First-principles data

| compound | space group | system | functional | adsorption energy of CO by RPBE [eV] |
|---|---|---|---|---|
| rhombohedral C2 Sn2 Ta1 Ti2 | R-3m, no. 166 | (0001)-oriented surface, slab: large | RPBE | -0.01 |